PbS<sub>2</sub> (lead disulfide), slab cut parallel to the (010) plane, ~10 Å thick
functional: N12-SX
electron affinity χ: 2.93 eV